## TaPd in P4/mmm
r2SCAN meta-GGA results
unit cell volume: 32.09 Å³
number of formula units Z: 1
volume per atom: 16.05 Å³

## magnesium scandium sulfide thiospinel
r2SCAN meta-GGA results
unit cell volume: 1212 Å³
number of formula units Z: 8
volume per atom: 21.64 Å³

## trigonal Sr-Pb compound SrPb₂ in P3̄m1
optB86b-vdW results
unit cell volume: 103.4 Å³
number of formula units Z: 1

## monoclinic Pb₂Zn₂STe₂Se in Pm
HSE06 hybrid DFT results
unit cell volume (8 atoms): 236.1 Å³
volume per atom: 29.51 Å³

## monoclinic lanthanum gold oxide LaAuO₃ in C2/m
r2SCAN meta-GGA results
unit cell volume: 306.0 Å³
number of atoms in the cell: 20
volume per atom: 15.30 Å³

## monoclinic Sc₆SeS₃ in P2₁/m
r2SCAN meta-GGA results
unit cell volume: 392.6 Å³
number of formula units Z: 2

## Ca2GeO4 in P21/c
MACE-MPA-0 (machine-learned potential) results
unit cell volume (28 atoms): 417.9 Å³

## tetragonal lead(II) zirconate in P4mm
SevenNet-0 (machine-learned potential) results
unit cell volume: 76.13 Å³
number of atoms in the cell: 5
volume per atom: 15.23 Å³

## trigonal tantalum iron silver oxide TaFeAgO₆ in P312
r2SCAN meta-GGA results
unit cell volume (9 atoms): 103.1 Å³

## CuAu2Zn3 in P4/mmm
SevenNet-0 (machine-learned potential) results
unit cell volume: 91.26 Å³
number of formula units Z: 1

## PdIn in R-3m
CHGNet 0.3.0 (machine-learned potential) results
unit cell volume (hexagonal axes, Z = 3): 113.8 Å³

## triclinic lanthanum cobalt indium oxide LaCoInO₅ in P1̄
r2SCAN+U results
unit cell volume: 382.7 Å³
number of formula units Z: 4

## orthorhombic SiH₂ in Pnma
r2SCAN+rVV10 results
unit cell volume: 155.4 Å³
number of formula units Z: 4

## tetragonal silver indium disulfide
DFT-LDA results
unit cell volume: 373.7 Å³
number of atoms in the cell: 16

## rhombohedral indium gallium zinc oxide in R3m
r2SCAN meta-GGA results
unit cell volume (hexagonal axes): 244.5 Å³
number of formula units Z: 3

## triclinic thallium ruthenium bromide Tl₃RuBr₇ in P1
r2SCAN+rVV10 results
unit cell volume: 329.3 Å³
number of formula units Z: 1

## orthorhombic strontium platinum gallium silicide SrPtGa₂Si in Imm2
r2SCAN meta-GGA results
unit cell volume: 193.0 Å³
number of formula units Z: 2

## trigonal In₂Ga₂Sb₃As in P3m1
DFT-LDA results
unit cell volume: 234.6 Å³
number of atoms in the cell: 8
volume per atom: 29.33 Å³

## Ge2C in I-4m2
GFN1-xTB (tight binding) results
unit cell volume: 193.6 Å³
number of atoms in the cell: 12

## rhombohedral TaBGe₂ in R3m
DFT (PBEsol) results
unit cell volume (hexagonal axes, 12 atoms): 180.1 Å³
volume per atom: 15.01 Å³

## cubic gallium aluminum carbide GaAlC in F4̄3m
MACE-MPA-0 (machine-learned potential) results
unit cell volume: 159.9 Å³
number of formula units Z: 4

## orthorhombic GeSc₂Se₂Te₂ in Imm2
PET-OMat-S (machine-learned potential) results
unit cell volume (Z = 2): 376.2 Å³
volume per atom: 26.87 Å³

## Ag5Al6 in Cm
r2SCAN meta-GGA results
unit cell volume (22 atoms): 361.5 Å³

## rhombohedral potassium yttrium sulfide KYS₂ in R3̄m
DFT-LDA results
unit cell volume (hexagonal axes): 290.0 Å³
number of atoms in the cell: 12
volume per atom: 24.16 Å³

## SrCu2BiF8 in P-1
DFT (PBEsol) results
unit cell volume (12 atoms): 171.8 Å³

## Au4CuIn2Sn in Pmm2
DFT (PBEsol) results
unit cell volume: 155.0 Å³
number of formula units Z: 1

## cubic Zr-Sc-Au-Ga compound ZrScAuGa in F4̄3m
PET-OMat-S (machine-learned potential) results
unit cell volume (Z = 4): 315.6 Å³

## monoclinic Al₅N₃As₂ in C2
DFT (PBEsol) results
unit cell volume (Z = 2): 285.5 Å³

## tetragonal Hf-Sc-Rh compound Hf₅ScRh₄ in P4/mmm
r2SCAN meta-GGA results
unit cell volume: 181.9 Å³
number of atoms in the cell: 10

## tetragonal BaCuPS₄ in I4̄
PET-OMAD-S (machine-learned potential) results
unit cell volume: 353.1 Å³
number of atoms in the cell: 14

## rhombohedral Pd-Cu compound PdCu in R3̄m
DFT-LDA results
unit cell volume (hexagonal axes, 6 atoms): 75.99 Å³

## orthorhombic indium aluminum nitride InAl₂N₃ in Imm2
r2SCAN meta-GGA results
unit cell volume: 142.8 Å³
number of atoms in the cell: 12
volume per atom: 11.90 Å³